Simulation summary

## La₃CuGeSe₇ (space group #173)
r²SCAN+rVV10 and r²SCAN results
strongest Raman line: 207 cm-1
strongest Raman line percent of area: 46
strongest Raman line efficiency: 3400 ×10⁻⁹ per cm per sr
total Raman efficiency: 7400 ×10⁻⁹ per cm per sr
mean electronic permittivity: 7.98